[PBE] lead selenite (P21/c): volume of the conventional unit cell = 354.4 Å³, number of formula units Z = 4
[r²SCAN] SnZrSe4 (I-4): unit cell volume = 395.2 Å³, number of formula units Z = 2